Simulation summary

DFT-LDA predicts that cubic RuCu3 (space group Pm-3m) has a unit cell volume of 46.43 Å³ and a number of formula units Z of 1.